Calculated properties

We ran r²SCAN on tetragonal MgTe5Zn4 [I-4, No. 82] and found that its static relative permittivity is 10.
When triclinic AgCrO8P2 [P-1, No. 2] is calculated with r²SCAN+U, the logarithmic volume derivative of the magnetic moment is 0.07 and the bulk modulus is 56.3 GPa.
When Ti3Nb2Mn7 [P-3m1] is calculated with r²SCAN, the ΔEf is 0.0 eV atom⁻¹.
When monoclinic Ga2InMoO6 [C2/c, No. 15] is calculated with r²SCAN+U, the average QTAIM charge of In is 1.97 e, the average QTAIM charge of Ga is 1.94 e, the average QTAIM charge of Mo is 2.01 e and the average QTAIM charge of O is -1.31 e.
We ran r²SCAN on La3Al2Sn4 [C2/m] and found that its colour parameter L* is 73, its a* coordinate in CIELAB color space is 2, its color parameter b* is -2 and its colour coordinate C* (CIELAB) is 2.
We ran HSE06 + spin-orbit coupling on the junction between Ga0.3125In0.6875P and Al0.3125In0.6875P on Ga0.3125In0.6875P(001) and found that its CBM of Al0.3125In0.6875P relative to Ga0.3125In0.6875P is 0.337 eV, its VBM of Ga0.3125In0.6875P relative to Al0.3125In0.6875P is 0.135 eV, its theoretical band gap of Ga0.3125In0.6875P is 1.63 eV and its theoretical band gap of Al0.3125In0.6875P is 2.10 eV.
We ran r²SCAN on monoclinic AlO3Sc [P2_1/m, No. 11] (absolute temperature 300 K) and found that its 100 × F_cubic/F_harmonic at classical thermal displacements is 13, its percentage of the inverse lifetime of heat-carrying phonons due to four-phonon collisions is 3 and its coherences' conductivity κC as a percentage of total lattice thermal conductivity is 1.
We ran GFN1-xTB (tight binding) on InGaAsP [P-4m2] (+1.5% uniaxial strain along [001]) and found that its total energy per atom referenced to zero strain is 0.887 meV/atom and its uniaxial normal stress (compression negative) is 0.789 GPa.